Computed values

compound; symmetry; theory; result
CsPt2Ag; R-3m, #166; DFT-r2SCAN; "cell volume V (hexagonal axes) 350.3 Å³; number of atoms in the cell 12"
Pd5AuAs; P4/mmm, #123; DFT-PBEsol; "cell volume (7 atoms) 109.1 Å³; volume per atom 15.58 Å³"
Cu2AuSn; P4/mmm, #123; PET-OMat-S (machine-learned potential); unit cell volume (Z = 1) 64.65 Å³
Mg2AgAu; Fm-3m; PW91; unit-cell volume (16 atoms) 290.2 Å³
Zn2MoO4(SeO3); P2_1, #4; r²SCAN+D4; "cell volume V 299.9 Å³; number of formula units Z 2"
ZrAgZnIn; Cmm2, #35; SOGGA; "unit cell volume 144.7 Å³; number of formula units Z 2"
TiNbSe4; P-3m1; HSE06+D3(BJ); "unit cell volume 120.2 Å³; number of atoms in the cell 6"
cubic gallium mononitride; -; r²SCAN0; unit cell volume (8 atoms) 89.36 Å³
sodium metagermanate; Cmc2_1, #36; DFT-r2SCAN; "cell volume V 328.6 Å³; number of formula units Z 4; volume per atom 13.69 Å³"
Cd5STe3Se; Cm, #8; PET-MAD-S 1.6 (machine-learned potential); "unit-cell volume 512.4 Å³; number of atoms in the cell 20; volume per atom 25.62 Å³"
ZnHgIn4S8; F-43m, #216; PBE+D3(BJ); unit cell volume (56 atoms) 1264 Å³
Mn2FeNi; P4/mmm, #123; MACE-MPA-0 (machine-learned potential); "unit cell volume 48.31 Å³; number of formula units Z 1"